Simulation summary

r2SCAN gives a Si atom occupying a Bi lattice site (site 2 of 2) in LiIrBi2O6 [R3] (sublattice concentration 1/6) an average distance from the impurity site to the 6 nearest atoms of 1.860 Å and a lattice volume change on a per-atom basis of -3.479 %.